Co1 H1 O2 [P3m1]
functional: r2SCAN+rVV10
D_calc: 5.02 g cm⁻³
signed distance to the hull of all other phases (positive above): 54 meV per atom
E_coh: 4.49 eV per atom
expt.: Co1 H1 O2 (NaHF2 type, R-3m): density = 4.92 g/cm³ (X-ray density, X-ray powder diffraction)

Al2 Mg3 Sn1 Yb3 [P-62m]
functional: DFT-r2SCAN
D_calc: 5.68 g cm⁻³
signed distance to the hull of all other phases (positive above): 64 meV per atom
E_coh: 2.76 eV per atom
electronic density of states at the Fermi level N(EF): 0.93 per eV per atom

paratellurite (TeO2)
functional: r2SCAN+U
D_calc: 5.86 g cm⁻³
expt.: density = 5.99 g/cm³ (tetragonal, 298 K, X-ray density)

Na1 Sb1 Se2 [R-3m]
functional: DFT-r2SCAN
D_calc: 4.86 g cm⁻³
E_coh: 2.89 eV per atom
expt.: Na1 Sb1 Se2 (β, NaCl type, high-temperature modification, Fm-3m): density = 4.73 g/cm³ (X-ray density)

ZrMoI2Br4 [C2/m]
functional: r2SCAN+U+rVV10
D_calc: 4.85 g cm⁻³
signed distance to the hull of all other phases (positive above): 59 meV per atom

Cd2 Cr1 O4 [Fd-3m]
functional: DFT-PBE
D_calc: 5.89 g cm⁻³
signed distance to the hull of all other phases (positive above): 95 meV per atom
E_coh: 3.91 eV per atom

Co2 Ge2 O7 Sr1 [Cmcm]
functional: DFT-r2SCAN
D_calc: 4.44 g cm⁻³
signed distance to the hull of all other phases (positive above): 38 meV per atom
E_coh: 5.11 eV per atom

C2 Nb1 Zr1 [R-3m]
functional: DFT-r2SCAN
D_calc: 7.16 g cm⁻³
signed distance to the hull of all other phases (positive above): -4 meV per atom
E_coh: 7.68 eV per atom
electronic density of states at the Fermi level N(EF): 0.31 per eV per atom

Heusler Ru2MnSi [Fm-3m]
functional: DFT-r2SCAN
D_calc: 9.30 g cm⁻³
E_coh: 5.69 eV per atom
electronic density of states at the Fermi level N(EF): 0.49 per eV per atom

B2 Ca1 O6 Sn1 [R-3]
functional: DFT-r2SCAN
D_calc: 4.17 g cm⁻³
E_coh: 6.11 eV per atom
expt.: density = 4.2 g/cm³ (nordenskioldine, dolomite type, measured specific gravity)

Mg1 N2 Nb2 O3 [Cmcm]
functional: DFT-r2SCAN
D_calc: 4.74 g cm⁻³
E_coh: 6.27 eV per atom

Cl1 F4 Li2 Mn1 [C2/m]
functional: DFT-r2SCAN
D_calc: 2.91 g cm⁻³
E_coh: 4.17 eV per atom